| formula | symmetry | method | volume of the conventional unit cell [Å³] | number of atoms in the cell | volume per atom [Å³] |
|---|---|---|---|---|---|
| HfPd5 | Cmmm | DFT-r2SCAN | 186.7 | 12 | 15.56 |